Calculated properties

At the r2SCAN meta-GGA level, Ba4AgGe (space group C2/c) shows a total magnetic moment per atom of 0.0 μB per atom.